Computed values

When interstitial Ag diffusion in hexagonal Si3N4 (P63/m) (β-phase, q = 0, unpaired electrons: 1) is calculated with hybrid DFT (HSE06), the migration energy (E_m) parallel to [0 0 1] is 0.07 eV.